DFT results

When SrNiAsH2 (P63/mmc) is calculated with r2SCAN, the magnetic moment per formula unit is 0.00 μB.